Calculated properties

## BaPtAuZn2 (I4mm)
DFT-r2SCAN results
theoretical band gap with spin-orbit coupling: 0.00 eV

## ZnSnAsP (I2₁2₁2₁)
DFT-r2SCAN results
rms displacement at 298 K (As, a): 0.092 Å
rms displacement at 298 K (As, b): 0.094 Å
rms displacement at 298 K (As, c): 0.092 Å
rms displacement at 298 K (P, a): 0.091 Å
rms displacement at 298 K (P, b): 0.091 Å
rms displacement at 298 K (P, c): 0.093 Å

## Y₃As₂ (Pnma)
r2SCAN+rVV10 results
volume: 24.9 Å³/atom

## TiReSi (P-62m)
DFT-r2SCAN results
mean interband ε2 from 800 to 2500 nm: 16

## ordered Mg₀.₅Zn₀.₅SiSb₁.₅P₀.₅ (P1), uniaxially strained by -1.6% along [001]
DFT-r2SCAN results
volume: 26.1 Å³/atom

## In₂Al₂N₃P (Pmm2)
DFT-PBEsol results
lowest optical phonon at the zone centre (negative if imaginary): 78.60 cm⁻¹

## Fm-3m TbTe(100) on Ia-3d Y3Al5O12(100)
r2SCAN+rVV10 results
remark: this method failed a lab check: work of separation
work of separation: 1.06 J/m²

## Fe₂Rh₃Cu (P-3m1)
DFT-r2SCAN results
resistivity times mean free path along worst axis: 15.0 ×10⁻¹⁶ Ω m²
spin polarisation of current: 65 %

## Mg₄IrPtSi₂ (P-6m2), with the lattice vectors of Mg₄IrPtAl₂
r2SCAN+SOC results
density of states within about 0.2 eV of the Fermi level: 0.151 states/eV per atom

## Fm-3m CaF2(110) on Pnma Sn2S3(101)
r2SCAN+rVV10 with HSE06 band edges results
valence offset (film less substrate): -4.33 eV
conduction offset (film less substrate): 3.94 eV

## ZrV2F8 (C2/m)
r2SCAN+U results
elastic constant (C44): 21.1 GPa
elastic constant (C55): 13.4 GPa
elastic constant (C66): 15.6 GPa
elastic constant (C15): -20.6 GPa
elastic constant (C25): 5.2 GPa
elastic constant (C35): -8.2 GPa

## amorphous 61.3Al₂O₃-29ZrO₂-9.7SiO₂ (mol%)
r2SCAN+rVV10 results
remark: a learned potential made the glass
density: 3.62 g/cm³

## BiMnVO₅ (P-1)
r2SCAN+U results
shear modulus: 30.1 GPa
Young's modulus: 76.1 GPa
Poisson ratio: 0.26
density: 5.80 g/cm³
hydrostatic bulk modulus: 50.6 GPa
universal anisotropy index: 2.2

## C₅H₁₀ClNO (P2₁2₁2₁)
DFT-HSE06 results
theoretical band gap: 5.89 eV

## Rb₃ScV₂O₈ (P-3m1)
DFT-r2SCAN results
gap slope with pressure: 8.2 meV/GPa
theoretical gap slope with log volume: -0.43 eV
theoretical least direct gap slope with log volume: -0.70 eV
hydrostatic bulk modulus: 53.2 GPa

## MgAl₂S₄/PtTe₂ heterobilayer
r2SCAN+rVV10 with HSE06 band edges results
electron barrier from the lower sheet into the upper: 0.932 eV

## Eu2(CN2)Cl2 (C2/m)
DFT-r2SCAN results
effective density of valence states at 300 K: 7.7e+20 per cm³
distance to the next valence band of its spin: 0.00 eV

## CdTiO₃ (R3c)
r2SCANh, of the electrons alone, at long wavelengths results
birefringence: 0.151
refractive index: 2.298

## BaH₂Cl₄ (Fddd)
r2SCAN+rVV10 results
mean electron mass: 0.83 m_e

## Fe₁₂O₁₃ (P1), 300 K
r2SCAN+U results
lattice thermal conductivity within one 100 nm grain (a): 3.5 W/(m K)
lattice thermal conductivity within one 100 nm grain (b): 3.3 W/(m K)
lattice thermal conductivity within one 100 nm grain (c): 3.2 W/(m K)

## Na₂AgNpO₆ (C2/m)
DFT-r2SCAN results
hole mass (along b): 1.6 m_e
hole mass (along c): 2.2 m_e
hole mass (normal to the bc plane): 16 m_e

## LaY2ScO (P4/mmm)
DFT-r2SCAN results
states at the Fermi level per eV per atom of its element (La 5d): 1.11
states at the Fermi level per eV per atom of its element (La 4f): 0.096
states at the Fermi level per eV per atom of its element (Y 4d): 0.73
states at the Fermi level per eV per atom of its element (Sc 3d): 1.17
states at the Fermi level per eV per atom of its element (O 2p): 0.037

## ReNCl₄ (I4), P = 2 GPa
r2SCAN+rVV10 results
lowest optical phonon at the zone centre (negative if imaginary): 125.2 cm⁻¹

## amorphous 65HfO₂-19SiO₂-16BaO (mol%)
r2SCAN with HSE06's shift results
remark: a learned potential made the glass
theoretical Tauc gap: 5.791 eV
refractive index at 633 nm: 1.904